CuGeAsTe (space group R3m) was studied in r²SCAN+rVV10, where its volume of the unit cell (hexagonal axes) equals 290.5 Å³ and its number of formula units Z equals 3.